Simulation summary

crystal	space group	method	result
W3Re	P42/mmc	DFT-PBE	unit cell volume 128.5 Å³; number of atoms in the cell 8
ZnAg	P-3m1	r²SCAN+SOC	unit cell volume 63.05 Å³; number of atoms in the cell 4
Mo₂HgTe₂Se₂	P-3m1	r²SCAN+rVV10	unit cell volume 169.0 Å³; number of formula units Z 1
ThOsSi3	I4mm	DFT (r2SCAN)	unit cell volume 179.0 Å³; number of atoms in the cell 10